DFT results

Crystal; Space group; Functional; Result
triclinic Fe4O3(PO4)2; P-1; r2SCAN+rVV10; computed direct band gap 1.52 eV
Ti2RuSn; Fm-3m; DFT-PBE; formation enthalpy -0.23 eV per atom
Cs4PdAu4; I4/mmm; DFT-PBE; formation enthalpy -0.19 eV per atom
ordered Hf0.5Zr0.5O2; P-4m2; DFT-PBEsol; computed direct band gap 4.32 eV